First-principles data

compound & space group & system & method & remark & result \\
\hline
rubidium sodium rhodium chloride Rb2NaRhCl6 & P-3m1, No. 164 & (10-10) slab, 12.0 Å slab & PBEsol & - & conduction band minimum below the vacuum level 3.37 eV \\
lanthanum manganese scandium sulfide La2MnScS5 & Cmc2_1, No. 36 & - & r²SCAN & - & largest magnetic moment from the spin density integrated over an atomic sphere 3.93 μB; energy by which the best altermagnetic configuration is favored over the best non-altermagnetic one -43 meV per magnetic atom \\
LaTlSe2 & R-3m & - & PBEsol & - & orientationally averaged effective hole mass (harmonic average) 0.314 m_0; GH 20.98 GPa; VRH Young's modulus 53.68 GPa; elastic constant C11 70.41 GPa; elastic constant C12 23.21 GPa \\
intermetallic Zr2CoAl3 & R-3m, No. 166 & - & r²SCAN & - & ħω_p (intraband, unscreened) 2.56 eV; lowest bulk plasmon energy 17.04 eV; fraction of incident sunlight absorbed by an opaque specimen 44 %; light transmittance τv of a 10 nm layer 25 %; interband ε2 averaged over 800–2500 nm 40 \\
nickel gold germanide Ni2AuGe4 & R-3m, No. 166 & - & PBEsol+SOC & - & plasma energy ħω_p along a 6.3 eV; ħω_p,c 4.1 eV \\
intermetallic Ba8Sr6Ir & R-3, No. 148 & - & r²SCAN & - & E_form -0.09 eV/atom \\
RbTaO3 & Pm-3m & - & PBEsol & - & calculated min. direct gap 2.459 eV \\
Cl4IrN2 & P-1, No. 2 & - & r2SCAN+rVV10 & - & calculated electronic band gap 0.00 eV \\
Bi2Lu3P & P-3m1, No. 164 & - & HSE06 & - & calculated electronic band gap 0.00 eV \\
Ba4GeP & P4/mmm, No. 123 & - & r²SCAN & - & E_form -0.83 eV/atom \\
antiperovskite Ca3NTl & - & - & r²SCAN & - & cell volume per atom 23.8 A^3/atom \\
intermetallic Ti2FeNi9 & P4/mmm, No. 123 & - & PBEsol & without LO-TO splitting & highest optical phonon frequency at Γ 300 cm-1 \\
B2C2Dy & P4/mbm, No. 127 & - & r²SCAN & - & interband ε2 averaged over 800–2500 nm 7.8 \\
CrB-type CoY & - & - & r²SCAN & - & E_form -0.05 eV/atom \\
C2SeY2 & C2/c, No. 15 & - & r²SCAN & - & ħω_p (intraband, unscreened) 1.98 eV; lowest unscreened intraband plasma energy over electric-field directions 1.05 eV; lowest bulk plasmon energy 16.01 eV; fraction of incident sunlight absorbed by an opaque specimen 54 %; bandwidth of hyperbolic dispersion 1.39 eV \\
intermetallic Nb2W3Co4 & P-3m1, No. 164 & - & HSE12s & - & calculated electronic band gap 0.00 eV \\